DFT results

We ran r2SCAN+D3(BJ) on RhSe2O8 in C2/m and found that its calculated band gap is 0.00 eV. When TlCrTeO6 in P-31c is calculated with HSE06, the calculated band gap is 1.72 eV. We ran HSE06 on titanium(III) oxide in C2/m and found that its calculated band gap is 1.86 eV. Experimentally, Ti2O3 (corundum, R-3c) has a band gap of 0.1 eV (approximate, low-temperature insulating phase). We ran HSE06 on Na4HgSb2 in R-3m and found that its calculated band gap is 1.27 eV. We ran HSE06 on Mg5Rh6Bi in Cmmm and found that its calculated band gap is 0.00 eV. When Y3Ir7Si4 in C2/m is calculated with r2SCAN, the calculated band gap is 0.00 eV. We ran HSE06 on Gd6IrCl10 in P-1 and found that its calculated band gap is 0.56 eV. When CdI in P-3m1 is calculated with HSE06, the calculated band gap is 2.55 eV. When Mg2Ge2As3P in C2 is calculated with HSE06, the calculated band gap is 1.77 eV. We ran TASK on Be2CdZn3Se6 in P3m1 and found that its calculated band gap is 2.88 eV. When C10H26O6P2Sn in P-1 is calculated with HSE06, the calculated band gap is 6.87 eV. We ran HSE06+D3(BJ) on SnPtS4 in P3m1 (2 + 2 superlattice) and found that its calculated band gap is 1.36 eV. We ran HSE06 on InAlN2 in R-3m (at 2.5 GPa) and found that its calculated band gap is 3.22 eV. In experiments on Al0.5In0.5N (alloy, wurtzite, P63mc), the optical gap is 2.56 eV (film, sputtered on sapphire, degenerate n-type 10^20-10^21 cm-3, Burstein-Moss shifted). When Cd4Zn2SeS3Te2 in C2 (-4.5% biaxial strain in the (001) plane) is calculated with revPBE0, the calculated band gap is 2.23 eV. We ran HSE06 on V3MoSe2Te6 in P3m1 (on the lattice of W3MoSe2Te6) and found that its calculated band gap is 0.00 eV. We ran r2SCAN+rVV10 on Cs2KAlSb2 in Ibam and found that its calculated band gap is 1.38 eV.